First-principles data

We ran r2SCAN with HSE06 band edges on In<sub>Cu</sub> in chalcopyrite copper indium diselenide in I-42d (growth conditions most conducive to defect formation) (remark: further charges may be stable) and found that its formation energy (E<sub>F</sub> = E<sub>g</sub>/2) is 0.26 eV.
We ran r2SCAN with HSE06 band edges on Ti<sub>Al</sub> in Al<sub>2</sub>Si<sub>2</sub>O<sub>7</sub> in C2/m (growth conditions most conducive to defect formation) (remark: The perfect crystal gains by a distortion that a defect or a carrier set off in another calculation, so it is probably unstable at 0 K, and these numbers are for the undistorted form; Its formation energy is below zero at every Fermi level, so either the crystal takes up this defect in bulk, or a competing phase that would limit it isn't listed) and found that its formation energy (E<sub>F</sub> = E<sub>g</sub>/2) is -0.66 eV.
We ran r2SCAN with HSE06 band edges on O vacancy in Fr2ZrW3O12 in C2 (site 4c at 0.13 0.69 0.69, in the growth that favours it most) (remark: further charges may be stable) and found that its formation energy (E<sub>F</sub> = E<sub>g</sub>/2) is -1.30 eV.
When F<sub>O</sub> in calcium zirconium oxide (Ca<sub>2</sub>ZrO<sub>4</sub>) in Pbam (4h position, fractional coordinates 0.14, 0.81, 0.5, optimal growth conditions for forming this defect) is calculated with r2SCAN with HSE06 band edges (remark: further charges may be stable), the formation energy (E<sub>F</sub> = E<sub>g</sub>/2) is -1.03 eV.
We ran r2SCAN with HSE06 band edges on Na<sub>Pr</sub> in sodium praseodymium oxide (NaPrO<sub>2</sub>) in I4<sub>1</sub>/amd (growth conditions most conducive to defect formation) (remark: further charges may be stable) and found that its formation energy (E<sub>F</sub> = E<sub>g</sub>/2) is -0.38 eV.
We ran r2SCAN with HSE06 band edges on F<sub>O</sub> in magnesium cadmium oxide (Mg<sub>5</sub>CdO<sub>6</sub>) in C2/m (8j site at (0.24, 0.18, 0.24), most favorable growth conditions for the defect) (remark: further charges may be stable) and found that its formation energy (E<sub>F</sub> = E<sub>g</sub>/2) is 0.50 eV.
We ran r2SCAN with HSE06 band edges on Ti<sub>Ta</sub> in M-type terbium tantalate (growth conditions most conducive to defect formation) (remark: further charges may be stable) and found that its formation energy (E<sub>F</sub> = E<sub>g</sub>/2) is -0.19 eV.
When Tl on Pb's site in tetragonal PbTiO3 in P4mm (in the growth that favours it most) is calculated with r2SCAN with HSE06 band edges (remark: further charges may be stable), the formation energy (E<sub>F</sub> = E<sub>g</sub>/2) is 0.07 eV.
When S<sub>O</sub> in WO(P<sub>2</sub>O<sub>7</sub>) in C2/m (most favourable growth environment for this defect, position 4i, (x, y, z) = (0.01, 0, 0.76)) is calculated with r2SCAN+rVV10 with HSE06 band edges (remark: further charges may be stable), the formation energy (E<sub>F</sub> = E<sub>g</sub>/2) is 0.55 eV.
We ran r2SCAN with HSE06 band edges on Cu<sub>Hg</sub> in stannite Cu<sub>2</sub>HgSnS<sub>4</sub> (growth conditions most conducive to defect formation) and found that its formation energy (E<sub>F</sub> = E<sub>g</sub>/2) is 0.37 eV.
When Mg<sub>La</sub> in lanthanum oxytelluride in I4/mmm (growth conditions most conducive to defect formation) is calculated with r2SCAN with HSE06 band edges, the formation energy (E<sub>F</sub> = E<sub>g</sub>/2) is 0.59 eV.
We ran r2SCAN with HSE06 band edges on Cu on Zn's site in Cu6Zn3As4S12 in R3 (in the growth that favours it most) (remark: further charges may be stable) and found that its formation energy (E<sub>F</sub> = E<sub>g</sub>/2) is -0.53 eV.